cesium copper sulfide (CsCuS4) in P2_12_12_1, orthorhombic | r²SCAN | net spin moment 0.00 Bohr magnetons per atom
ZrCuZn2 in F-43m | r²SCAN | CIELAB lightness 74 | CIE a* 6 | b* value 5 | C* 8
indium bismuth phosphide (In2BiP) in I-42d, tetragonal, (101) surface plane | r²SCAN+rVV10 | surface energy 0.68 J m⁻²
cadmium mercury telluride (Cd6HgTe7) in R3m, rhombohedral | MACE-MPA-0 (machine-learned potential) | formation energy per atom -0.45 eV per atom
Co6AgP4 in P-6m2 | r²SCAN | largest spin magnetic moment in an atom-centered sphere 0.56 Bohr magnetons
ScIrSi in Pnma, electrons | HSE06 with spin–orbit coupling | Seebeck coefficient (1e+18 cm⁻³ doping, 600 K) 9 μV/K | Seebeck coefficient (1e+19 cm⁻³ doping, 600 K) 8 μV/K | Seebeck coefficient (1e+20 cm⁻³ doping, 600 K) 1 μV/K | Seebeck coefficient (1e+21 cm⁻³ doping, 600 K) -58 μV/K
zirconium nickel silicide (ZrNiSi) in Pnma, orthorhombic, hole carriers | r²SCAN with spin–orbit coupling (remark: The undoped crystal's own electrons and holes change the coefficient by 10 μV/K or more up to 10²¹ per cm³ at 300 K, up to 10²¹ at 600 K and up to 10²¹ at 900 K, and the second set's often at heavier doping and lower temperature too. Those values, of which some even have their sign reversed, hang on the overlap, and on giving electrons and holes the same relaxation time. HSE06 gives these bands no gap) | Seebeck coefficient (1e+18 cm⁻³ doping, 900 K) -56 μV/K | Seebeck coefficient (1e+19 cm⁻³ doping, 900 K) -56 μV/K | Seebeck coefficient (1e+20 cm⁻³ doping, 900 K) -53 μV/K | Seebeck coefficient (1e+21 cm⁻³ doping, 900 K) -14 μV/K
BaSrMgTeO6 in F-43m, holes | r²SCAN with spin–orbit coupling | Seebeck coefficient (1e+18 cm⁻³ doping, 300 K) 732 μV/K | Seebeck coefficient (1e+19 cm⁻³ doping, 300 K) 534 μV/K | Seebeck coefficient (1e+20 cm⁻³ doping, 300 K) 338 μV/K | Seebeck coefficient (1e+21 cm⁻³ doping, 300 K) 155 μV/K